| Compound | Symmetry | Functional | Result |
|---|---|---|---|
| LiBe2AlS4 | I-42m | r2SCAN meta-GGA | volume of the unit cell (16 atoms) 267.7 Å³; volume per atom 16.73 Å³ |
| Sr3Bi4 | Fdd2 | SevenNet-0 (machine-learned potential) | volume of the unit cell (56 atoms) 2074 Å³ |
| KAgSe | P4/nmm | vdW-DF2 | volume of the unit cell 173.1 Å³; number of atoms in the cell 6 |
| Cu9Cd2Ge | P4/mmm | MACE-MPA-0 (machine-learned potential) | volume of the unit cell (12 atoms) 164.1 Å³; volume per atom 13.67 Å³ |
| Li2W4O8I3Br7 | P-1 | r2SCAN meta-GGA | volume of the unit cell (48 atoms) 1178 Å³ |
| SiGe7 | P3m1 | DFT (PBE) | volume of the unit cell (8 atoms) 187.9 Å³; volume per atom 23.48 Å³ |
| Cu5AlO3S | P1 | r²SCAN+rVV10 | volume of the unit cell (80 atoms) 964.8 Å³ |
| NbNO | I41md | WC | volume of the unit cell (Z = 4) 157.5 Å³ |